Calculated properties

formula; symmetry; system; functional; result
SrMg2N2; P-3m1, no. 164; (01-11) face; r2SCAN+rVV10; surface formation energy 1.0 J/m^2
NaPb4S5; Immm; -; r2SCAN+rVV10; "G-modulus 24 GPa; E-modulus 63 GPa"